tetragonal BaAg2GaGe in P4/nmm
functional: r2SCAN meta-GGA
unit-cell volume: 231.8 Å³
number of atoms in the cell: 10

RbLiSO4 in I-4
functional: HSE06 hybrid DFT
cell volume (Z = 2): 237.9 Å³
volume per atom: 16.99 Å³

hexagonal TaReB4 in P-6m2
functional: DFT-LDA
cell volume V (12 atoms): 108.7 Å³

monoclinic WTlOI4 in C2/m
functional: rVV10
unit cell volume (Z = 2): 443.3 Å³

tetragonal InGa4As5 in I-4m2
functional: HSE06 hybrid DFT
volume of the conventional unit cell: 479.9 Å³
number of formula units Z: 2

orthorhombic Rb2Au4Cd5 in Fmmm
functional: r2SCAN meta-GGA
volume of the unit cell: 1214 Å³
number of atoms in the cell: 44

orthorhombic Na3Sr3Zn3Bi2As in Imm2
functional: r2SCAN+D4
unit cell volume: 665.3 Å³
number of formula units Z: 2
volume per atom: 27.72 Å³

beta-cristobalite silicon(IV) oxide in I-42d
functional: DFT (PBEsol)
unit cell volume (Z = 4): 184.0 Å³

Pb3O4 in P42/mbc
functional: BLYP
unit cell volume: 588.6 Å³
number of formula units Z: 4

t-zirconium oxide
functional: DFT (PBE)
unit cell volume (6 atoms): 69.72 Å³

monoclinic ordered Pb4CdSe0.5S2.5Te2 in Cm
functional: DFT (PBEsol)
volume of the conventional unit cell (40 atoms): 1100 Å³
volume per atom: 27.51 Å³

rhombohedral Hf2Ti3N5 in R-3m
functional: DFT (PBEsol)
unit cell volume (hexagonal axes): 305.0 Å³
number of formula units Z: 3

C6H22Cl4N2Sn in P-1
functional: r2SCAN+rVV10
volume of the conventional unit cell (Z = 1): 358.4 Å³

orthorhombic BaAu2SiSe4 in I222
functional: LAK
cell volume: 473.6 Å³
number of formula units Z: 2

tetragonal Fe2CoZn in P4mm
functional: r2SCAN meta-GGA
unit-cell volume: 47.76 Å³
number of formula units Z: 1

LaMnWO6 in Cc
functional: PBE+U
cell volume V (36 atoms): 499.7 Å³

ilmenite-type MnNiO3
functional: PET-OMat-S (machine-learned potential)
remark: not the ground state
conventional cell volume (hexagonal axes): 297.1 Å³
number of atoms in the cell: 30

WIr2Al in P4/mmm
functional: r2SCAN meta-GGA
unit cell volume: 56.55 Å³
number of atoms in the cell: 4

cubic NaZnP in F-43m
functional: DFT (PBEsol)
unit cell volume: 221.9 Å³
number of formula units Z: 4
volume per atom: 18.49 Å³

rhombohedral MgAl2GeO6 in R-3
functional: r2SCAN meta-GGA
volume of the unit cell (hexagonal axes): 544.8 Å³
number of atoms in the cell: 60

tetragonal CdPbO2 in P4/nmm
functional: r2SCAN+rVV10
unit cell volume: 133.8 Å³
number of atoms in the cell: 8

IrB in P63/mmc
functional: PBEsol+SOC
cell volume: 41.22 Å³
number of atoms in the cell: 4

tetragonal SrLa2Mg2Sn3 in P4/mmm
functional: r2SCAN meta-GGA
unit cell volume (Z = 1): 254.8 Å³

β-selenious anhydride
functional: r2SCAN+rVV10
cell volume (12 atoms): 167.2 Å³

hexagonal MnWP2 in P6_3/mmc
functional: DFT (PBEsol)
unit cell volume (8 atoms): 105.4 Å³

orthorhombic palladium ditelluride (PdTe2) in Cmc2_1
functional: r2SCAN+rVV10
volume of the conventional unit cell: 307.3 Å³
number of formula units Z: 4

ZnCu in P4mm
functional: vdW-DF2
volume of the conventional unit cell: 84.01 Å³
number of atoms in the cell: 6

monoclinic SiC3 in C2
functional: PET-MAD-S 1.6 (machine-learned potential)
volume of the conventional unit cell (Z = 6): 183.9 Å³
volume per atom: 7.663 Å³

MgTi4C4O in I4/mmm
functional: r2SCAN meta-GGA
volume of the unit cell (20 atoms): 202.4 Å³

B4N2PAs in P3m1
functional: GFN1-xTB (tight binding)
unit-cell volume (8 atoms): 75.01 Å³
volume per atom: 9.377 Å³

monoclinic BiAsTe3 in C2/m
functional: r2SCAN+D4
unit cell volume (Z = 4): 647.2 Å³

orthorhombic CuOBr in Pna2_1
functional: rVV10
unit cell volume: 952.6 Å³
number of atoms in the cell: 48